Calculated properties

Within r2SCAN meta-GGA, Ti2WZn (P4/mmm) is found to have a mean atomic volume of 15 Å3/atom.
Interstitial H in Sr2BN2F (Pnma) (in the growth that favours it most) was studied in r²SCAN with HSE06 band edges, where its formation energy (EF = Eg/2) equals 1.23 eV.
Within r2SCAN meta-GGA, CaZn3Sn4O12 (Im-3) is found to have a computed Eg^dir of 2.02 eV and a computed SOC-corrected band gap of 2.02 eV.
Within r²SCAN+rVV10, ScVGe (I4/mmm) (non-spin-polarized) is found to have a density ρ of 5.53 g cm⁻³, a cohesive energy Ec of 5.06 eV per atom and a Fermi-level density of states of 1.051 per eV per atom.
HfTa2C (Cmmm) was studied in MACE-MPA-0 (machine-learned potential), where its formation energy per atom equals -0.4 eV per atom.
Within HSEsol, SbTe5 (P2/m) (+1% biaxial strain in the (001) plane) (remark: doubtful: the k-mesh, or the interpolation on it, may be too coarse) is found to have a density of electronic states g(E) within roughly 0.2 eV on either side of the Fermi level of 0.339 states/eV per atom.
Within r²SCAN+U, CaMoO3 (Pnma) is found to have a modulus of elasticity in shear of 86 GPa and a Young's modulus E of 222 GPa.
As measured, Bi2SnS4 (hexagonal) has a band gap of 0.54 eV. Bi2SnS4 (C2/m) was studied in r²SCAN+rVV10, where its computed Eg^dir equals 0.89 eV and its computed SOC-corrected band gap equals 0.22 eV.